Calculated properties

According to r2SCAN, Cu2Au4O3 (C2) (remark: the magnetic order is undecided) has a largest atomic moment of 0.92 μB, a magnetisation of 0.00 T, a size of the spin polarisation at Fermi level of 0.00 % and a lead of parallel spins over the best other order of -30 meV per magnetic atom. At the DSH level, F (I4/m) (at p = 2 GPa) shows a calculated band gap of 12.61 eV. At the PBEsol level, BaSrAgBi (F-43m) (at p = 4 GPa) (remark: without LO-TO splitting) shows a top optical phonon of 114 cm⁻¹. At the r2SCAN level, YCoAl (Pnma) shows a mean Bader basin volume (Y) of 16.1 Å³, a mean Bader basin volume (Co) of 24.2 Å³ and a mean Bader basin volume (Al) of 14.8 Å³.